Calculated properties

We ran r2SCANh on Si$_3$Se [Cmcm] and found that its conventional cell volume is 361.9 Å³, its number of atoms in the cell is 16 and its volume per atom is 22.62 Å³.

When ZrNbSi [Pnma] is calculated with r²SCAN, the volume of the unit cell is 216.5 Å³ and the number of atoms in the cell is 12.

When As$_4$Se$_2$S$_3$ [C2/c] is calculated with r2SCAN+rVV10, the volume of the conventional unit cell is 922.7 Å³ and the number of atoms in the cell is 36.

We ran r2SCAN+U on BaLaBiMnO$_6$ [P2$_1$] and found that its unit cell volume (20 atoms) is 284.6 Å³.

When Ag2CdSnSe2Te2 [C2] is calculated with PET-OMat-S (machine-learned potential), the cell volume V (Z = 2) is 508.7 Å³ and the volume per atom is 31.79 Å³.

We ran PBEsol on SrMoIr [P4/nmm] and found that its unit cell volume (6 atoms) is 141.7 Å³.

We ran r²SCAN on HfCoSn [P-62m] and found that its unit cell volume is 155.1 Å³ and its number of formula units Z is 3.

We ran r²SCAN on Ca$_2$RhH$_6$ [Fm-3m] and found that its unit cell volume (Z = 4) is 371.2 Å³.

We ran r²SCAN on magnesium metatitanate perovskite [Pnma] and found that its conventional cell volume (Z = 4) is 196.8 Å³ and its volume per atom is 9.840 Å³.

We ran SevenNet-0 (machine-learned potential) on La$_4$YAu$_5$ [P4/mmm] and found that its unit-cell volume is 263.0 Å³, its number of atoms in the cell is 10 and its volume per atom is 26.30 Å³.

We ran PET-OMat-S (machine-learned potential) on LaYH$_6$O$_6$ [P-6] and found that its unit cell volume (Z = 1) is 135.0 Å³ and its volume per atom is 9.642 Å³.

We ran MACE-MPA-0+D3(BJ) (machine-learned potential) on bismuth fluoride [Cmcm] and found that its unit-cell volume is 219.5 Å³ and its number of atoms in the cell is 16.

When PbSn$_2$ZnS$_4$ [P2/m] is calculated with LDA, the conventional cell volume is 175.0 Å³ and the number of atoms in the cell is 8.

When K$_4$Sc$_3$GaO$_8$ [R-3m] is calculated with r²SCAN, the unit-cell volume (hexagonal axes) is 637.4 Å³ and the number of formula units Z is 3.

We ran r²SCAN on ordered ZnS$_{0.75}$Se$_{0.25}$ [P-4m2] and found that its volume of the conventional unit cell (8 atoms) is 162.6 Å³ and its volume per atom is 20.32 Å³.

When Ag$_2$HgSiSTe$_3$ [Cm] is calculated with rev-vdW-DF2, the cell volume is 476.0 Å³ and the number of atoms in the cell is 16.